First-principles data

At the phonons alone in r2SCAN, at 300 K level, tetragonal Pd8Mo (I4/mmm) shows a r2SCAN electron mean free path at 300 K, including any spin-orbit correction of 7.9 nm and a phonon contribution to the electrical resistivity at 300 K at the r2SCAN level, with any spin-orbit coupling (SOC) correction included of 17.28 micro-ohm cm.
At the the Boltzmann equation for a metal (on r2SCAN's electron-phonon coupling, with PBEsol's spin-orbit correction) level, cubic InAc4Te3 (Pm-3m) shows a r2SCAN electron mean free path at 300 K, including any spin-orbit correction of 20.9 nm, a phonon contribution to the electrical resistivity at 300 K at the r2SCAN level, with any spin-orbit coupling (SOC) correction included of 26.99 micro-ohm cm, a ρ(300 K) for 8 nm × 8 nm wire (r2SCAN, SOC-corrected where applicable) of 53.3 micro-ohm cm, a τ_Drude(300 K) of 25.7 fs, a resistivity along the most resistive direction divided by that along the least resistive (r²SCAN, any spin-orbit correction included) of 1.00 and a phonon-limited resistivity at 300 K along the most conductive direction (r2SCAN, with any spin-orbit correction) of 26.99 micro-ohm cm.